Simulation summary

DFT (LDA) run on Ti2CaBaO6 (Fm-3m, #225) finished: conventional cell volume = 469.7 Å³, number of atoms in the cell = 40, volume per atom = 11.74 Å³